Hg2MnTe3 in P3m1, trigonal by r²SCAN+rVV10 → mean Bader effective charge QB of Hg 0.17 e, mean Bader effective charge QB of Mn 0.97 e, mean Bader effective charge QB of Te -0.44 e
Y2CoIrAl4 in Amm2 by r2SCAN → mean Bader effective charge QB of Y 1.65 e, mean Bader effective charge QB of Co -3.33 e, mean Bader effective charge QB of Ir -4.24 e, mean Bader effective charge QB of Al 1.07 e
K(NH3)2NH2 in C2221 by r²SCAN+rVV10 → mean Bader effective charge QB of K 0.85 e, mean Bader effective charge QB of N -1.25 e, mean Bader effective charge QB of H 0.36 e
Sr3PuO6 in R-3 by r²SCAN+U → mean Bader effective charge QB of Sr 1.61 e, mean Bader effective charge QB of Pu 2.64 e, mean Bader effective charge QB of O -1.25 e
Cs2PdI2Cl4 in I4/mmm, tetragonal by r²SCAN+rVV10 → mean Bader effective charge QB of Cs 0.87 e, mean Bader effective charge QB of Pd 0.69 e, mean Bader effective charge QB of I -0.09 e, mean Bader effective charge QB of Cl -0.56 e
CuAuSe3S in P21/m, monoclinic by r2SCAN → mean Bader effective charge QB of Cu 0.47 e, mean Bader effective charge QB of Au 0.29 e, mean Bader effective charge QB of Se -0.10 e, mean Bader effective charge QB of S -0.47 e
CsNaUCl6 in P-31c, trigonal by r²SCAN+U → mean Bader effective charge QB of Cs 0.91 e, mean Bader effective charge QB of Na 0.89 e, mean Bader effective charge QB of U 2.45 e, mean Bader effective charge QB of Cl -0.71 e
Mg2In7 in P-31m, trigonal by r2SCAN → mean Bader effective charge QB of Mg 1.38 e, mean Bader effective charge QB of In -0.39 e